LaMg2Ag4 in I4/mmm by DFT-PBEsol => electrical resistivity at 300 K 18 μΩ cm
TiCoCuIn in F-43m by DFT (r2SCAN) => volume 15 Å3/atom
Li3Mg2SbS6 in C2/m by DFT (r2SCAN) => energy above the hull (EAH) 16 meV/atom, cohesive energy 3.58 eV per atom, mass per unit volume 2.96 g/cc, ΔH_f (incl. SOC) -1.204 eV per atom
VCr2 in Fd-3m by MACE-MPA-0 (machine-learned potential) => lowest zone-center optical phonon frequency (negative if imaginary) 155.6 cm-1
LaY3O6 in R3, neutral lanthanum vacancy, 70-atom cell, from the pure elements by DFT (LDA) (remark: doubtful: it includes the strain energy of another functional's geometry) => formation energy E_f 12.9 eV
PdF4 in P212121 by DFT (r2SCAN) => energy above the hull (EAH) 47 meV/atom, cohesive energy 2.84 eV per atom, mass per unit volume 4.96 g/cc
CoTe in P6_3/mmc, (20-21) face by DFT (r2SCAN) => specific surface energy 0.6 J/m2
NpBrClF in R3m by r2SCAN+rVV10 => in-plane (ab) hole effective mass 26 m_0
GaN, indium-for-gallium substitution adjacent to a germanium-for-gallium substitution by hybrid DFT (HSE06) (remark: shallow levels aren't counted) => energetically favoured charge state throughout the gap 1 e
BaSrGa2Si2 in P6_3/mmc by DFT (r2SCAN) => density of states at the Fermi energy 0.37 per eV per atom
CuBe2GaSe4 in I-42m, hole transport by r2SCAN with spin–orbit coupling => maximum PF/τ at 300 K 13 ×10¹⁰ W/(m K² s), maximum PF/τ at 600 K 41 ×10¹⁰ W/(m K² s), maximum PF/τ at 900 K 63 ×10¹⁰ W/(m K² s)
SrHfSi3O9 in P-6c2 by DFT (r2SCAN) => energy above the hull (EAH) 2 meV/atom, cohesive energy 6.70 eV per atom, mass per unit volume 4.31 g/cc, ΔH_f (incl. SOC) -3.292 eV per atom
SrAgBi in P6_3/mmc, (10-12) face, top layer AgBi, then 2 Sr by r2SCAN+rVV10 => specific surface energy 0.7 J/m2
MnNbVSe4 in Cm by DFT (r2SCAN) => mean Bader charge on manganese atoms 1.15 e, mean Bader charge on niobium atoms 1.54 e, mean Bader charge on vanadium atoms 1.28 e, mean Bader charge on selenium atoms -0.99 e
ZnAl2Te4 in I-4, at 600 K by r2SCAN+rVV10 => phonon frequency below which 50% of the heat is carried for a grain size of 100 nm 42 cm-1, phonon frequency below which 90% of the heat is carried for a grain size of 100 nm 82 cm-1
MoPdZn2 in P4/mmm by rVV10 => formation enthalpy -0.1 eV per atom
BaMn2O3 in Immm, (010) surface, ending in BaMn2O3 over BaMn2O3 by r2SCAN+U => sphere-integrated magnetisation of the outermost manganese atoms 3.96 μB
CuSe in F-43m by DFT (r2SCAN) => bare plasma frequency ω_pl 5.81 eV, Fermi velocity v_F (rms) 5.68 ×10⁵ m/s, resistivity–mean free path product (ρλ) 8.60 ×10⁻¹⁶ Ω m²
stannite Cu2ZnGeS4 in I-42m by r2SCAN with spin–orbit coupling (remark: The undoped crystal's own electrons and holes change the coefficient by 10 μV/K or more up to 10¹⁹ per cm³ at 900 K, and the second set's often at heavier doping and lower temperature too. Those values hang on the gap, and on giving electrons and holes the same relaxation time. r2SCAN usually makes a gap too narrow. HSE06 gives these bands a gap of 1.64 eV) => Seebeck coefficient at zero doping and T = 600 K -386 uV/K, Seebeck coefficient at zero doping and T = 900 K -244 uV/K
Ni2FeAsO6 in R3 by r2SCAN+U => r.m.s. amplitude of thermal vibration of O along the c-axis at T = 298 K 0.070 angstrom, rms vibrational amplitude of oxygen in a direction perpendicular to c at 298 K 0.065 angstrom
Ba2ZrTiN4 in P4mm by DFT (r2SCAN) (remark: signs depend on the cell's orientation) => SHG coefficient d33 -20.7 pm/V, SHG coefficient d31 -18.9 pm/V
CdZnTe2(100) [zincblende (110)]/Ba2ZnAs2(010) interface by r2SCAN+rVV10 with HSE06 band edges => VBO (CdZnTe2 − Ba2ZnAs2) -0.580 eV, CBO (CdZnTe2 − Ba2ZnAs2) -0.167 eV
BN in P6_3/mmc, nitrogen-on-boron antisite defect by r2SCAN+rVV10 with HSE06 band edges (remark: further charges may be stable; The perfect crystal gains by a distortion that a defect or a carrier set off in another calculation, so it is probably unstable at 0 K, and these numbers are for the undistorted form) => number of unpaired electrons in the +1 charge state 1, number of unpaired electrons in the 0 charge state 0.00
ZnAs2 in P2_1/c by DFT (r2SCAN) => ε_elec from r2SCAN 11.38